DFT results

Within r²SCAN, the gold ruthenium fluoride Au3RuF7 (space group No. 44) is found to have a mean density of states in a window of roughly ±0.4 eV centred on E_F of 0.408 states/eV per atom, a degree of spin polarisation around E_F of -33.68 % and a largest atomic spin magnetic moment of 1.860 Bohr magnetons.

Within r²SCAN+D3(BJ), intermetallic ScAu8Ag2 (space group No. 12) is found to have a mean density of states in a window of roughly ±0.4 eV centred on E_F of 0.268 states/eV per atom.

the yttrium scandium sulfide YSc5S6 (space group No. 12) was studied in r²SCAN+rVV10, where its mean density of states in a window of roughly ±0.4 eV centred on E_F equals 0.512 states/eV per atom.

A neutral oxygen vacancy defect (v_O) in barium platinum indium oxide Ba2PtInO6 (space group No. 225) (simulation box of 30 atoms) was studied in PBEsol, where its mean density of states in a window of roughly ±0.4 eV centred on E_F equals 0.555 states/eV per atom.

A hydrogen atom occupying a nitrogen lattice site (H_N) (next to 3 Hf and 3 Zr) in hafnium zirconium nitride Hf2ZrN2 (space group No. 160) (site fraction 1/14) was studied in PBEsol, where its mean density of states in a window of roughly ±0.4 eV centred on E_F equals 0.477 states/eV per atom.

Within mTASK, Hg4 S3 Sn2 Te3 (space group No. 156) is found to have a mean density of states in a window of roughly ±0.4 eV centred on E_F of 0.252 states/eV per atom.

LaHf2Hg3In6 (space group C2/m) was studied in r²SCAN, where its mean density of states in a window of roughly ±0.4 eV centred on E_F equals 0.391 states/eV per atom.

CoNi2InSb (space group P-6m2) was studied in GAM, where its mean density of states in a window of roughly ±0.4 eV centred on E_F equals 0.839 states/eV per atom.

Within LDA, intermetallic TiNiAl5 (space group No. 8) is found to have a mean density of states in a window of roughly ±0.4 eV centred on E_F of 0.610 states/eV per atom.

intermetallic Mg3Y6Cu2Ni (space group No. 65) ((010) biaxial strain, ε_∥ = +1%, ε_⊥ = 0) was studied in HSE06, where its mean density of states in a window of roughly ±0.4 eV centred on E_F equals 0.563 states/eV per atom.

Within optB88-vdW, intermetallic Mo3Ir (space group No. 156) (lattice parameters set to Ru3Ir values) is found to have a mean density of states in a window of roughly ±0.4 eV centred on E_F of 0.970 states/eV per atom.

A neutral Al vacancy (next to 5 Al, 4 Cu and 2 Ru) in RuCu4Al5 (space group Cm) (30-atom cell) was studied in r²SCAN, where its mean density of states in a window of roughly ±0.4 eV centred on E_F equals 0.336 states/eV per atom.

Within LDA, Si3C2Ge (space group Cm) is found to have a mean density of states in a window of roughly ±0.4 eV centred on E_F of 0.166 states/eV per atom.

Within PBEsol, Hf2Se3 (space group P-31c) is found to have a mean density of states in a window of roughly ±0.4 eV centred on E_F of 0.399 states/eV per atom.

Within HSE12, a sodium atom occupying a calcium lattice site (Na_Ca) (next to 4 Au and 3 Pt) in intermetallic Ca2PtAu (space group No. 38) (site fraction 1/12) is found to have a mean density of states in a window of roughly ±0.4 eV centred on E_F of 0.283 states/eV per atom.

the palladium boride Pd2B (space group No. 58) was studied in HSE06, where its mean density of states in a window of roughly ±0.4 eV centred on E_F equals 0.207 states/eV per atom.